DFT results

| Compound | Space group | Functional | Result |
|---|---|---|---|
| TaV<sub>3</sub>Se<sub>8</sub> (tantalum vanadium selenide) | R-3m, No. 166 | r2SCAN+rVV10 | average Bader charge of Ta 1.87 e; average Bader charge of V 1.40 e; average Bader charge of Se -0.76 e |
| intermetallic Zr<sub>2</sub>MnNi<sub>9</sub> | P4/mmm, No. 123 | r2SCAN | average Bader charge of Zr 1.57 e; average Bader charge of Mn 0.69 e; average Bader charge of Ni -0.43 e |
| intermetallic Y<sub>2</sub>ScRh<sub>3</sub> | P4/mmm, No. 123 | r2SCAN | average Bader charge of Y 1.60 e; average Bader charge of Sc 1.59 e; average Bader charge of Rh -1.59 e |
| intermetallic Zr<sub>2</sub>AgGa<sub>3</sub> | Cm, No. 8 | r2SCAN | average Bader charge of Zr 1.38 e; average Bader charge of Ag -0.88 e; average Bader charge of Ga -0.62 e |
| C<sub>5</sub>H<sub>4</sub>BrNO<sub>3</sub> | Pna2<sub>1</sub>, No. 33 | r2SCAN+rVV10 | average Bader charge of C 0.29 e; average Bader charge of H 0.14 e; average Bader charge of O -0.72 e; average Bader charge of N 0.27 e; average Bader charge of Br -0.13 e |
| paralaurionite (ClHOPb) | - | r2SCAN+rVV10 | average Bader charge of Pb 1.40 e; average Bader charge of O -1.23 e; average Bader charge of H 0.58 e; average Bader charge of Cl -0.74 e |
| intermetallic La<sub>3</sub>Ga<sub>5</sub> | Cmcm, No. 63 | r2SCAN | average Bader charge of La 1.37 e; average Bader charge of Ga -0.82 e |
| intermetallic U<sub>3</sub>NiRu<sub>2</sub>Al<sub>3</sub> | P-62m, No. 189 | r2SCAN | average Bader charge of U 1.18 e; average Bader charge of Ni -2.63 e; average Bader charge of Ru -1.96 e; average Bader charge of Al 1.01 e |
| LaNiAs | I41md | r2SCAN | average Bader charge of La 1.54 e; average Bader charge of Ni -0.40 e; average Bader charge of As -1.14 e |
| K3NdV2O8 | P21/m | r2SCAN | average Bader charge of K 0.86 e; average Bader charge of Nd 2.28 e; average Bader charge of V 2.21 e; average Bader charge of O -1.16 e |
| Ta<sub>3</sub>Al<sub>2</sub>N (tantalum aluminum nitride) | P4<sub>1</sub>32, No. 213 | r2SCAN | average Bader charge of Ta 0.48 e; average Bader charge of Al 0.19 e; average Bader charge of N -1.80 e |
| ordered Ge<sub>0.25</sub>Si<sub>0.75</sub> | P-4m2, No. 115 | r2SCAN | average Bader charge of Ge -0.38 e; average Bader charge of Si 0.13 e |
| intermetallic CaHg<sub>2</sub> | P6/mmm, No. 191 | r2SCAN | average Bader charge of Ca 1.42 e; average Bader charge of Hg -0.71 e |
| MnO<sub>6</sub>SnTe | P-31c, No. 163 | r2SCAN+U | average Bader charge of Mn 1.63 e; average Bader charge of Sn 2.57 e; average Bader charge of Te 3.40 e; average Bader charge of O -1.27 e |
| La<sub>3</sub>PtIn<sub>3</sub>Ge<sub>2</sub> (lanthanum platinum indium germanide) | P-62m, No. 189 | r2SCAN | average Bader charge of La 1.41 e; average Bader charge of Pt -1.55 e; average Bader charge of In 0.01 e; average Bader charge of Ge -1.35 e |
| CaCd<sub>2</sub>IrO<sub>6</sub> (calcium cadmium iridium oxide) | P2<sub>1</sub>/c, No. 14 | r2SCAN | average Bader charge of Ca 1.60 e; average Bader charge of Cd 1.32 e; average Bader charge of Ir 2.31 e; average Bader charge of O -1.09 e |
| Mg2SnSe4 | Pnma | r2SCAN+rVV10 | average Bader charge of Mg 1.68 e; average Bader charge of Sn 1.30 e; average Bader charge of Se -1.16 e |
| intermetallic MgTaCo<sub>2</sub> | Fm-3m, No. 225 | r2SCAN | average Bader charge of Mg 1.58 e; average Bader charge of Ta 0.76 e; average Bader charge of Co -1.17 e |
| C<sub>15</sub>H<sub>14</sub>O<sub>5</sub> | P2<sub>1</sub>, No. 4 | r2SCAN+rVV10 | average Bader charge of C 0.32 e; average Bader charge of H 0.08 e; average Bader charge of O -1.18 e |
| intermetallic Ca<sub>2</sub>Pt<sub>5</sub>InAl<sub>2</sub> | P4/mbm, No. 127 | r2SCAN | average Bader charge of Ca 1.41 e; average Bader charge of Pt -1.52 e; average Bader charge of In 0.75 e; average Bader charge of Al 2.02 e |
| BaTiNb<sub>2</sub>O<sub>8</sub> (barium titanium niobium oxide) | C2/m, No. 12 | r2SCAN | average Bader charge of Ba 1.69 e; average Bader charge of Ti 2.42 e; average Bader charge of Nb 2.70 e; average Bader charge of O -1.19 e |
| Rb2HgBe2Br6 | P-1 | r2SCAN+rVV10 | average Bader charge of Rb 0.86 e; average Bader charge of Hg -0.01 e; average Bader charge of Be 1.69 e; average Bader charge of Br -0.85 e |
| Pt<sub>3</sub>Sb (platinum antimonide) | Cmmm, No. 65 | r2SCAN | average Bader charge of Pt -0.34 e; average Bader charge of Sb 1.01 e |
| RbKAgF₆ | Cm | r2SCAN | average Bader charge of Rb 0.92 e; average Bader charge of K 0.92 e; average Bader charge of Ag 1.77 e; average Bader charge of F -0.60 e |
| O<sub>6</sub>PtRaTe | P312, No. 149 | r2SCAN | average Bader charge of Ra 1.75 e; average Bader charge of Pt 1.63 e; average Bader charge of Te 3.32 e; average Bader charge of O -1.12 e |
| Mo<sub>3</sub>Se<sub>2</sub>Te<sub>4</sub> | P-6m2, No. 187 | r2SCAN+rVV10 | average Bader charge of Mo 0.80 e; average Bader charge of Te -0.32 e; average Bader charge of Se -0.57 e |
| C7H6BFO3 | P-1 | r2SCAN+rVV10 | average Bader charge of C 0.11 e; average Bader charge of H 0.28 e; average Bader charge of B 2.30 e; average Bader charge of O -1.37 e; average Bader charge of F -0.69 e |
| LaYCo<sub>2</sub>Si<sub>4</sub> (lanthanum yttrium cobalt silicide) | Pm, No. 6 | r2SCAN | average Bader charge of La 1.41 e; average Bader charge of Y 1.68 e; average Bader charge of Co -0.70 e; average Bader charge of Si -0.42 e |
| La<sub>2</sub>Ir<sub>3</sub>Ge (lanthanum iridium germanide) | R-3m, No. 166 | r2SCAN | average Bader charge of La 1.42 e; average Bader charge of Ir -0.97 e; average Bader charge of Ge 0.08 e |
| C16H16N4 | P-1 | r2SCAN+rVV10 | average Bader charge of C 0.24 e; average Bader charge of H 0.08 e; average Bader charge of N -1.28 e |
| intermetallic Y<sub>2</sub>CoSn<sub>2</sub> | C2/m, No. 12 | r2SCAN | average Bader charge of Y 1.58 e; average Bader charge of Co -0.84 e; average Bader charge of Sn -1.16 e |
| Na<sub>2</sub>HgMnI<sub>6</sub> (sodium mercury manganese iodide) | R3, No. 146 | r2SCAN+U+rVV10 | average Bader charge of Na 0.86 e; average Bader charge of Hg 0.54 e; average Bader charge of Mn 1.22 e; average Bader charge of I -0.58 e |